Formula & Space group & Case & Theory & Remark & E_surf [J/m^2] \\
\hline
ZnCdCu15B15S32 & P1 & (1 -1 0) slab & DFT-r2SCAN & - & 0.3 \\
PdZnO3 & P-31c & (0001) slab & r2SCAN+rVV10 & - & 0.6 \\
Li2In3Sn3 & Imm2 & (010) surface & DFT-r2SCAN & - & 0.6 \\
Ir7Sc4Ge6 & Im-3m & (2 1 1) slab & DFT-r2SCAN & - & 1.9 \\
dolomite-type MgSnB2O6 & - & (01-12) slab, half a plane of B2O2 termination above 2 O & DFT-r2SCAN & - & 1.1 \\
CuGePS & R3m & (01-12) slab & r2SCAN+rVV10 & - & 0.9 \\
BeRuSi & Fdd2 & (2 0 1) slab & DFT-r2SCAN & may be polar & 2.6 \\
Sr4Pd5P5 & Cmcm & (010) surface, ending in Pd over P & DFT-r2SCAN & - & 0.9 \\
Zr2Hf & Cmcm & (0 0 1) slab, slab thickness = 10.1 Å & GAM & doubtful: it includes the strain energy of another functional's geometry & 2.1 \\
Sn4AlGaK2 & P21 & (1 0 0) slab & DFT-r2SCAN & - & 0.5 \\
In2ZnGeN4 & Pc & (2 1 0) slab & r2SCAN+rVV10 & - & 1.8 \\
MgPtGe & Pnma & (110) surface & DFT-r2SCAN & - & 1.1 \\
Ga5CoZr & P4/mmm & (1 0 0) slab, nonmagnetic calculation & DFT-PBEsol & - & 1.3 \\
Cu2Si & P-62m & (10-10) slab, slab thickness = 4.0 Å & DFT-HSE06 & doubtful: it includes the strain energy of another functional's geometry & 1.1 \\
CuAgCo2 & I4/mmm & (1 0 0) slab, slab thickness = 7.1 Å & DFT-PBEsol & - & 1.8 \\
Mo3O6F2 & P2/m & (1 0 -1) slab & DFT-r2SCAN & perhaps lowered by a distortion & 0.7 \\
ScSbTe3 & C2/c & (010) surface & r2SCAN+rVV10 & - & 0.3 \\
Zn3YCa2 & P4/mmm & (1 1 0) slab, slab thickness = 10.1 Å & DFT-r2SCAN & - & 0.9 \\
Ba4AsSBr2 & P2/m & (0 0 1) slab & r2SCAN+rVV10 & - & 0.5 \\
Pd7Mg3As4 & C2/m & (1 0 0) slab & DFT-r2SCAN & - & 0.8 \\
TaBaS3 & P63/mmc & (11-20) slab, half a plane of S termination above BaTaS & DFT-r2SCAN & - & 0.4 \\
PdMgO3 & R-3 & (0001) slab & r2SCAN+rVV10 & - & 1.2 \\
3R-RhCuO2 & - & (01-15) slab, half a plane of RhO2 termination above Cu & DFT-r2SCAN & - & 1.6 \\
Al26Ni9Li12Si & P-3m1 & (0001) slab, nonmagnetic calculation & r2SCAN+rVV10 & - & 1.2 \\
TaTl3O4 & Imm2 & (1 1 0) slab & DFT-r2SCAN & - & 0.3 \\
Ba5Bi2O2 & P4/mmm & (101) surface & DFT-r2SCAN & - & 0.5 \\
La2C2O & C2/c & (010) surface, 6.4 Å film & DFT-r2SCAN & - & 0.9 \\
NiV4B4 & C2/m & (1 1 2) slab, nonmagnetic calculation & DFT-r2SCAN & - & 3.3 \\
ordered Hg0.2Cd0.8S & R3m & (11-20) slab & r2SCAN+rVV10 & - & 0.5 \\
iron(III) sulfate fluoride (Fe(SO4)F) & C2/c & (1 0 -1) slab, O termination above FeSO2F & r2SCAN+U & - & 0.6 \\
InHg2CuSe4 & Cm & (1 1 -1) slab & DFT-r2SCAN & - & 0.2 \\
Li2SnSeS2 & Cmc21 & (010) surface & DFT-r2SCAN & - & 0.4 \\